DFT results

- Zn0.1875Mg0.8125S0.0625Se0.9375/InP interface on a (110) InP substrate: HSE06+SOC valence band discontinuity ΔEv (positive if higher in the first layer) -1.203 eV, theoretical Eg(first layer) 3.214 eV, theoretical Eg(second layer) 1.384 eV
- LaxBi1−xInO3 (x = 0.5)/LaInxLu1−xO3 (x = 0.5) interface on a (001) LaIn0.5Lu0.5O3 substrate: a dielectric-dependent hybrid+SOC valence band discontinuity ΔEv (positive if higher in the first layer) 0.260 eV, theoretical Eg(first layer) 3.960 eV, theoretical Eg(second layer) 5.838 eV
- InxAl1−xN (x = 0.125)/AlN interface on a (0001) GaN substrate: HSE06+SOC (remark: this method failed a lab check: barrier for holes) valence band discontinuity ΔEv (positive if higher in the first layer) -0.021 eV
- PbHfO3/BaxSr1−xZrO3 (x = 0.5) interface on a (001) Ba0.5Sr0.5ZrO3 substrate: a dielectric-dependent hybrid+SOC valence band discontinuity ΔEv (positive if higher in the first layer) 1.117 eV, theoretical Eg(first layer) 3.086 eV, theoretical Eg(second layer) 5.496 eV
- β-(AlxGa1−x)2O3 (x = 0.125)/β-(AlxGa1−x)2O3 (x = 0.625) interface on a (001) β-Al0.25Ga1.75O3 substrate: a dielectric-dependent hybrid+SOC (remark: this method failed a lab check: barrier for holes) valence band discontinuity ΔEv (positive if higher in the first layer) 0.174 eV
- InxAl1−xAs (x = 0.0625)/Ge interface on a (110) GaAs substrate: HSE06+SOC valence band discontinuity ΔEv (positive if higher in the first layer) -1.156 eV, theoretical Eg(first layer) 1.897 eV, theoretical Eg(second layer) 0.711 eV
- Al0.1875Ga0.8125As0.5625Sb0.4375/In0.0625Ga0.9375P0.5Sb0.5 interface on a (001) GaAs substrate: HSE06+SOC valence band discontinuity ΔEv (positive if higher in the first layer) 0.076 eV, theoretical Eg(first layer) 1.090 eV, theoretical Eg(second layer) 1.220 eV
- InxAl1−xN (x = 0.125)/GaN interface on a (10−10) Al0.25Ga0.75N substrate: HSE06+SOC (remark: this method failed a lab check: barrier for holes) valence band discontinuity ΔEv (positive if higher in the first layer) -0.480 eV
- In0.5Al0.5P/Si0.09375Ge0.90625 on GaAs(110): HSE06+SOC valence band discontinuity ΔEv (positive if higher in the first layer) -1.295 eV, theoretical Eg(first layer) 2.168 eV, theoretical Eg(second layer) 0.745 eV
- Zn0.5Cd0.25Mg0.25S0.25Se0.4375Te0.3125/InP interface on a (110) InP substrate: HSE06+SOC valence band discontinuity ΔEv (positive if higher in the first layer) -0.327 eV, theoretical Eg(first layer) 1.964 eV, theoretical Eg(second layer) 1.384 eV
- AlxGa1−xN (x = 0.125)/InxGa1−xN (x = 0.0625) interface on a (0001) GaN substrate: HSE06+SOC (remark: this method failed a lab check: barrier for holes) valence band discontinuity ΔEv (positive if higher in the first layer) -0.188 eV
- AlxGa1−xAs (x = 0.8125)/GaP1−xSbx (x = 0.3125) interface on a (001) GaAs substrate: HSE06+SOC valence band discontinuity ΔEv (positive if higher in the first layer) -0.636 eV, theoretical Eg(first layer) 1.967 eV, theoretical Eg(second layer) 1.456 eV
- YInO3/CaxPb1−xZrO3 (x = 0.5) interface on a (001) PbHfO3 substrate: a dielectric-dependent hybrid+SOC valence band discontinuity ΔEv (positive if higher in the first layer) -0.838 eV, theoretical Eg(first layer) 4.624 eV, theoretical Eg(second layer) 4.358 eV
- CaTiO3/Sr0.5Pb0.5TiO3 on Sr0.5Pb0.5TiO3(001): a dielectric-dependent hybrid+SOC valence band discontinuity ΔEv (positive if higher in the first layer) -1.030 eV, theoretical Eg(first layer) 3.813 eV, theoretical Eg(second layer) 2.560 eV
- β-Al1.25In0.25Ga0.5O3/β-Ga2O3 interface on a (001) β-Al0.75In0.25GaO3 substrate: a dielectric-dependent hybrid+SOC (remark: this method failed a lab check: barrier for holes) valence band discontinuity ΔEv (positive if higher in the first layer) -0.233 eV
- In0.375Al0.625As0.625P0.375/In0.3125Al0.1875Ga0.5P interface on a (001) GaAs substrate: HSE06+SOC valence band discontinuity ΔEv (positive if higher in the first layer) 0.136 eV, theoretical Eg(first layer) 1.883 eV, theoretical Eg(second layer) 2.084 eV